Calculated properties

As1 Ba4 Mg2 Sb3 (space group Cm) / r2SCAN+D4 / hole effective mass (harmonic mean over directions): 0.412 mₑ
PtCoNi2Si2 (space group P4mm) / PBEsol / second-order elastic constant C$_{33}$: 393.1 GPa / second-order elastic constant C$_{44}$: 67.92 GPa / ν$_{VRH}$: 0.362 / v$_{L}$ (polycrystal): 5.658 km s⁻¹ / polycrystalline transverse sound velocity: 2.628 km s⁻¹ / Debye temperature from elastic constants: 387.3 K